Calculated properties

Y₆Mg₂₃Au [Fm3̄m] was studied in r2SCAN, where its density of states at the Fermi level equals 0.75 per eV per atom.
Rb₂NaCrCl₆ [Fm3̄m] was studied in r²SCAN+U+rVV10, where its energy above the convex hull equals 0.0 meV/atom and its mass per unit volume equals 3.00 g/cm^3.
NbWS₄ [Pmmn] was studied in r²SCAN+rVV10, where its formation energy per atom equals -1.05 eV atom⁻¹.
Mobile holes (h⁺) in zuktamrurite (iron diphosphide) was studied in r²SCAN + spin-orbit coupling (remark: The undoped crystal's own electrons and holes change the coefficient by 10 μV/K or more up to 10¹⁹ per cm³ at 600 K and up to 10²⁰ at 900 K, and the second set's often at heavier doping and lower temperature too. Those values, of which some even have their sign reversed, hang on the gap, and on giving electrons and holes the same relaxation time. r2SCAN usually makes a gap too narrow. HSE06 gives these bands a gap of 1.54 eV), where its maximum power factor divided by relaxation time at 300 K equals 28 ×10¹⁰ W/(m K² s), its maximum power factor divided by relaxation time at 600 K equals 57 ×10¹⁰ W/(m K² s) and its maximum power factor divided by relaxation time at 900 K equals 69 ×10¹⁰ W/(m K² s).
Cd(NO3)2·4H2O [Fdd2] was studied in r²SCAN+rVV10 shifted to the HSE06 gap, where its refractive index n (λ → ∞) equals 1.59, its ε_∞ equals 2.53, its n at 589 nm equals 1.61, its birefringence in the long-wavelength limit equals 0.107, its birefringence Δn at 589 nm equals 0.113 and its Abbe no. equals 49.
Within r²SCAN+rVV10, C₂₀H₁₈CdN₈O₁₀ [P1̄] is found to have an electric field gradient (EFG) V_zz at cadmium nuclei of 4.02 ×10²¹ V/m² and a (V_xx − V_yy)/V_zz at the Cd site of 0.53.
Within rev-vdW-DF2, MgBeSe₂ [Cm] (remark: doubtful: it includes the strain energy of another functional's geometry) is found to have a formation energy per atom of -1.01 eV atom⁻¹.
Within r2SCAN, La2GaSi2 [Immm] is found to have a ρ × λ (worst axis) of 25.2 ×10⁻¹⁶ Ω m².
Within r²SCAN+rVV10 with HSE06 band edges, F_S in chalcostibite copper antimony disulphide (Wyckoff position 4c at (0.38, 0.25, 0.6)) (remark: further charges may be stable) is found to have an emission FWHM at 300 K for hole capture in charge state -1 of 0.29 eV.
Within r²SCAN+rVV10, Oᵢ⁰ in RuRh₄ [C2/m] (30 atoms/cell) is found to have a DOS near E_F (about ±0.4 eV) of 1.114 states/eV per atom.
Ce₂Ru₃Ge₅ [Ibam] was studied in r2SCAN, where its density of states at the Fermi level equals 0.60 per eV per atom.
La7GeP5 [Cmcm] was studied in r²SCAN+rVV10, where its shear modulus μ equals 35.3 GPa, its Young's modulus equals 90.1 GPa, its Poisson's ratio (μ) equals 0.27, its mass per unit volume equals 5.29 g/cm^3, its bulk modulus B equals 66.3 GPa and its universal elastic anisotropy (A_U) equals 0.32.
Within r²SCAN+U, KTi(SO₄)₂·H₂O [P2₁/m] is found to have a Θ_CW of -2.2 K.
Within r²SCAN+rVV10 with HSE06 band edges, In2Se3-oct/MoTe₂ bilayer (remark: unreliable, as it has next to no gap) is found to have an E_c(In₂Se₃-oct) - E_c(MoTe₂) of -1.15 eV.
N-type conduction in 2H-copper(I) gallium oxide [P6₃/mmc] was studied in HSE06 + spin-orbit coupling, where its maximum power factor divided by relaxation time at 300 K equals 2.8 ×10¹⁰ W/(m K² s) and its maximum power factor divided by relaxation time at 600 K equals 8.3 ×10¹⁰ W/(m K² s).
A nearest-neighbor Zr_Hf–In_Hf pair in monoclinic hafnium dioxide [P2₁/c] was studied in HSE06, where its pairing energy (energy released on pairing) for E_F at midgap equals 0.02 eV, its pairing energy (energy released on pairing) for E_F at the CBM equals -0.09 eV and its pairing energy (energy released on pairing) for neutral defects equals 0.01 eV.
HfVCo [Imma] was studied in r2SCAN, where its magnitude of the V quadrupole coupling constant equals 1.20 MHz, its highest ν_NQR(V) equals 0.245 MHz, its electric field gradient (EFG) V_zz at cobalt nuclei equals -1.88 ×10²¹ V/m², its (V_xx − V_yy)/V_zz at the Co site equals 0.74, its magnitude of the Co quadrupole coupling constant equals 19.1 MHz and its highest ν_NQR(Co) equals 3.85 MHz.
Within r²SCAN+U, La₂Co₂O₇ [I4̄] is found to have a mass per unit volume of 6.00 g/cm^3.
Within r²SCAN with HSE06 band edges, Oᵢ in GaAlO₃ [Pna2₁] (defect formation energy minimized over growth conditions) (remark: further charges may be stable) is found to have an energy of defect formation with the Fermi level at the gap centre of 3.42 eV.
Within PBEsol, the (110) surface of Sr2Sn2Bi [Cmmm] (8.7 Å film) is found to have a surface energy of 0.61 J m-2.
As₂Te₂O₉ [R3̄c] was studied in HSE06, where its calculated smallest valence-to-conduction band separation at the same k-point equals 3.63 eV.
LaCoAl₄ [Pmma] was studied in r2SCAN, where its plasma energy ħω_p equals 1.7 eV, its Fermi-surface rms of the electron group velocity equals 0.33 ×10⁶ m/s, its logarithmic average phonon frequency ω_log equals 17 meV, its Allen–Dynes root-mean-square phonon frequency ω_2 equals 23 meV, its EPC constant λ × second moment of the phonon energy ⟨ω²⟩ equals 100 meV² and its phonon energy at which the cumulative electron-phonon coupling λ(ω) reaches half its total equals 21 meV.
Ca₁₂Ag₆Ga [Im3̄] was studied in r2SCAN, where its absorption cross section per unit volume of a small sphere in water from 400 to 700 nm equals 39 μm²/μm³ and its absorption cross section per unit volume of a small sphere in water from 700 to 1350 nm equals 6.7 μm²/μm³.
Within HSE06, GaTiF₆ [P1̄] (remark: the magnetic order is undecided) is found to have a magnetic moment of 0.12 μB per atom.